First-principles data

- tetragonal In (space group I4_1/amd, No. 141): DFT (PBEsol) volume of the unit cell 106.2 Å³, number of atoms in the cell 4, volume per atom 26.54 Å³
- orthorhombic As1 Ga1 In1 Sb1 (space group Pmm2, No. 25): PET-OMat-S (machine-learned potential) unit cell volume (4 atoms) 119.4 Å³, volume per atom 29.86 Å³
- MnVS3 (space group P21/m): DFT (r2SCAN) unit cell volume (10 atoms) 175.7 Å³, volume per atom 17.57 Å³
- monoclinic lithium lanthanum yttrium telluride Li2LaYTe4 (space group P2/m, No. 10): PET-MAD-S 1.6 (machine-learned potential) unit-cell volume (Z = 1) 240.1 Å³
- rock-salt InSb (space group Fm-3m): SCAN+rVV10 volume of the unit cell (8 atoms) 219.6 Å³
- orthorhombic zirconium titanium vanadium carbide ZrTi2VC4 (space group Cmmm, No. 65): DFT (r2SCAN) volume of the unit cell 168.3 Å³, number of formula units Z 2
- tetragonal B1 Sc5 Se4 (space group I4/m, No. 87): DFT (r2SCAN) conventional cell volume (Z = 2) 389.4 Å³
- orthorhombic Ta-Au-Be compound TaAuBe (space group Pnma, No. 62): DFT (r2SCAN) unit-cell volume 168.6 Å³, number of formula units Z 4
- rock-salt ZnTe (space group Fm-3m): vdW-DF3-opt2 volume of the unit cell (8 atoms) 186.6 Å³
- trigonal S5 Se1 V3 (space group P3m1, No. 156): rVV10 unit cell volume (Z = 1) 164.6 Å³
- tetragonal W-Cu compound WCu4 (space group I4/m, No. 87): vdW-DF3-opt1 volume of the unit cell (Z = 2) 122.9 Å³, volume per atom 12.29 Å³
- monoclinic MnGeO3: r2SCAN+U unit cell volume 476.8 Å³, number of formula units Z 8
- Sn2SSe (space group R-3m): PW91 volume of the conventional unit cell (hexagonal axes, 12 atoms) 323.6 Å³, volume per atom 26.97 Å³
- rhombohedral yttrium platinum telluride Y2PtTe (space group R-3m, No. 166): hybrid DFT (HSE06) unit-cell volume (hexagonal axes) 324.6 Å³, number of atoms in the cell 12, volume per atom 27.05 Å³
- monoclinic scandium zirconium cobalt silicide ScZrCoSi2 (space group C2/m, No. 12): MACE-MPA-0 (machine-learned potential) cell volume (20 atoms) 317.8 Å³, volume per atom 15.89 Å³
- Ti2GeSi2 (space group Immm): LAK unit cell volume (Z = 2) 155.8 Å³
- sulvanite-type Cu3NbSe4: revPBE volume of the unit cell 195.5 Å³, number of atoms in the cell 8
- trigonal Be1 H1 P1 Sr1 (space group P3m1, No. 156): DFT (r2SCAN) unit cell volume (4 atoms) 61.40 Å³
- tetragonal Hg1 Si1 Te4 Tl2 (space group I-42m, No. 121): HSEsol unit cell volume (Z = 2) 490.2 Å³, volume per atom 30.64 Å³
- cubic calcium platinum hydride CaPtH6 (space group F-43m, No. 216): DFT (r2SCAN) cell volume V (Z = 4) 357.8 Å³, volume per atom 11.18 Å³
- cotunnite (PbCl2) (space group Pnma): DFT (PBEsol) cell volume V (12 atoms) 306.6 Å³, volume per atom 25.55 Å³
- tetragonal Zr-Co-Ni-Pt compound Zr8Co2NiPt (space group P422, No. 89): AM05 conventional cell volume 217.5 Å³, number of formula units Z 1, volume per atom 18.13 Å³
- tetragonal aluminum tin telluride Al2SnTe (space group I-42d, No. 122): hybrid DFT (HSE06) cell volume V (Z = 4) 484.2 Å³
- trigonal Al4 B1 Ga3 N8 (space group P3m1, No. 156): PET-MAD-S 1.6 (machine-learned potential) cell volume V 164.1 Å³, number of atoms in the cell 16, volume per atom 10.26 Å³
- monoclinic C3H5N3O4 (space group Cc, No. 9): PET-MAD-S 1.6+D3(BJ) (machine-learned potential) volume of the conventional unit cell (60 atoms) 546.4 Å³
- orthorhombic Ti-V-Fe compound TiV5Fe6 (space group Cmmm, No. 65): DFT (r2SCAN) unit cell volume 307.9 Å³, number of atoms in the cell 24
- monoclinic ordered Hf0.5Zr0.5S2 (space group P2/m, No. 10): HSE06+D3(BJ) unit cell volume (12 atoms) 258.7 Å³
- SrInBi (space group Pnma): DFT (r2SCAN) unit cell volume (Z = 4) 425.8 Å³
- cubic yttrium platinum telluride Y2PtTe2 (space group Pn-3m, No. 224): r2SCAN+rVV10 volume of the conventional unit cell 276.8 Å³, number of atoms in the cell 10
- rhombohedral scandium hafnium boride Sc2HfB6 (space group R-3m, No. 166): r2SCAN+rVV10 unit cell volume (hexagonal axes) 268.1 Å³, number of atoms in the cell 27
- vacancy-ordered double perovskite Cs2PdBr6: rev-vdW-DF2 volume of the conventional unit cell (36 atoms) 1187 Å³, volume per atom 32.96 Å³
- CsH (space group Pm-3m): r2SCAN+rVV10 conventional cell volume 53.30 Å³, number of formula units Z 1